HSE predicts that amorphous Si0.42Y0.31La0.27Ox (remark: a learned potential made the glass) has a theoretical E_g (with band tails) of 5.636 eV. HSE gives amorphous Si-Mg-Ti-Y-O-N (cation ratio Si:Mg:Ti:Y = 50:31:10:9, N/(N+O) = 0.32) (remark: a learned potential made the glass) a theoretical E_g (with band tails) of 3.487 eV.